{"compound": "TaNi2", "space_group": "Fd-3m", "method": "HSEsol", "conventional cell volume (24 atoms) [Å³]": 294.8}
{"compound": "SrCaPt3Zn", "space_group": "R3m", "method": "r²SCAN", "unit cell volume (hexagonal axes, 18 atoms) [Å³]": 344.0, "volume per atom [Å³]": 19.11}
{"compound": "PbTaY", "space_group": "P4/nmm, no. 129", "method": "BEEF-vdW", "unit-cell volume (Z = 2) [Å³]": 148.7}
{"compound": "Ti10SrBa9O30", "space_group": "P4, no. 75", "method": "DFT-LDA", "unit-cell volume [Å³]": 608.5, "number of atoms in the cell": 50, "volume per atom [Å³]": 12.17}
{"compound": "TaTiGe2Si2", "space_group": "C2, no. 5", "method": "GGA-PBEsol", "conventional cell volume [Å³]": 178.7, "number of formula units Z": 2}
{"compound": "SrBaSiO4", "space_group": "P21/m, no. 11", "method": "r²SCAN+rVV10", "unit-cell volume (Z = 2) [Å³]": 216.9}
{"compound": "AlGaTlP3", "space_group": "Imm2, no. 44", "method": "MACE-MPA-0 (machine-learned potential)", "unit cell volume (12 atoms) [Å³]": 274.5, "volume per atom [Å³]": 22.88}
{"compound": "GaIn6BN8", "space_group": "P-42m, no. 111", "method": "GFN1-xTB (tight binding)", "cell volume V (16 atoms) [Å³]": 239.5}
{"compound": "Ag2RbCsBr6", "space_group": "I-4m2, no. 119", "method": "GGA-PBEsol", "cell volume [Å³]": 608.9, "number of formula units Z": 2}
{"compound": "Cr2WNbN2", "space_group": "P4mm, no. 99", "method": "GGA-PBE", "conventional cell volume (6 atoms) [Å³]": 65.90}
{"compound": "Ni3Cu4", "space_group": "C2/m", "method": "EAM (force field)", "cell volume V [Å³]": 168.0, "number of atoms in the cell": 14, "volume per atom [Å³]": 12.00}
{"compound": "Li3CuS2", "space_group": "P-4m2", "method": "HSE", "cell volume (Z = 1) [Å³]": 88.56}
{"compound": "Pu2TeF4", "space_group": "R-3m, no. 166", "method": "r²SCAN+U", "unit cell volume (hexagonal axes, Z = 3) [Å³]": 361.0}
{"compound": "MnHg2F6", "space_group": "C2/m, no. 12", "method": "r²SCAN+U+rVV10", "volume of the unit cell (18 atoms) [Å³]": 275.0}
{"compound": "HfNa2F6", "space_group": "P-31m, no. 162", "method": "GGA-PBEsol", "cell volume V [Å³]": 125.9, "number of formula units Z": 1}
{"compound": "B7N4As3", "space_group": "I-4m2", "method": "r²SCAN+rVV10", "unit cell volume (28 atoms) [Å³]": 248.0}
{"compound": "Cu2Y7Te2", "space_group": "Imm2, no. 44", "method": "r²SCAN+rVV10", "volume of the conventional unit cell [Å³]": 592.7, "number of atoms in the cell": 22, "volume per atom [Å³]": 26.94}
{"compound": "MoFeAs2", "space_group": "Pmn21, no. 31", "method": "GGA-PBE", "unit cell volume [Å³]": 123.4, "number of atoms in the cell": 8}
{"compound": "ZrO2", "space_group": "P42/nmc, no. 137", "method": "DFT-LDA", "volume of the unit cell (Z = 2) [Å³]": 65.08}
{"compound": "NbNi14Si", "space_group": "P4/mmm", "method": "r²SCAN", "cell volume V [Å³]": 174.6, "number of formula units Z": 1}
{"compound": "AgCaSi3", "space_group": "I4mm, no. 107", "method": "r²SCAN+SOC", "cell volume V [Å³]": 187.0, "number of formula units Z": 2}
{"compound": "Al4GaAs5", "space_group": "R3m, no. 160", "method": "PET-OMat-S+D3(BJ) (machine-learned potential)", "unit cell volume (hexagonal axes) [Å³]": 684.3, "number of formula units Z": 3}
{"compound": "Bi4PtNi3Ti3", "space_group": "Cm, no. 8", "method": "GGA-PBEsol", "cell volume [Å³]": 440.8, "number of formula units Z": 2}
{"compound": "InSb", "space_group": "Cmc21, no. 36", "method": "r²SCAN", "volume of the conventional unit cell (Z = 4) [Å³]": 281.8}